First-principles data

- Zn₆STe₅ [C222]: DFT-LDA volume of the conventional unit cell 617.4 Å³, number of atoms in the cell 24
- Ti2Ru [Cmcm]: PET-OMAD-S (machine-learned potential) cell volume (Z = 4) 177.3 Å³, volume per atom 14.77 Å³
- InGa₅TlSb₇ [R3m]: DFT-LDA unit cell volume (hexagonal axes, 42 atoms) 1250 Å³
- C₈H₇ClO₂Ru [P1̄]: r²SCAN+D3(BJ) cell volume V (38 atoms) 438.9 Å³, volume per atom 11.55 Å³
- Ti₁₀Ge₅Si [I422]: r2SCAN meta-GGA unit cell volume 502.4 Å³, number of atoms in the cell 32
- Na₄Si₃Ge [Pmm2]: GGA-PBEsol unit cell volume (8 atoms) 189.8 Å³, volume per atom 23.73 Å³
- LiBS₂ [I4̄2d]: GGA-PBE conventional cell volume 238.6 Å³, number of formula units Z 4, volume per atom 14.91 Å³
- La₅Mo₂O₁₂ [C2]: r²SCAN+U cell volume 590.1 Å³, number of formula units Z 2
- Ba₂CaTa₂O₈ [R3̄m]: GGA-PBEsol unit cell volume (hexagonal axes, 39 atoms) 638.1 Å³
- BaBr₂Cl [C2/m]: r²SCAN+rVV10 conventional cell volume 525.3 Å³, number of formula units Z 4, volume per atom 32.83 Å³
- FeBi₃O₇ [C222₁]: AM05 (remark: not the ground state) unit cell volume (44 atoms) 606.7 Å³
- Sc3InS6 [Cmc21]: PET-MAD-S 1.6 (machine-learned potential) unit cell volume 828.0 Å³, number of atoms in the cell 40
- orthorhombic perovskite BaTiO₃: HSE06 hybrid DFT volume of the conventional unit cell 129.4 Å³, number of atoms in the cell 10
- Ti₃InN [Pm3̄m]: optB88-vdW conventional cell volume 73.58 Å³, number of atoms in the cell 5
- BiInO₃ [I4/m]: r2SCAN meta-GGA unit cell volume (40 atoms) 692.0 Å³
- MgGeN2 [P3m1]: PET-MAD-S 1.6 (machine-learned potential) conventional cell volume (Z = 1) 47.83 Å³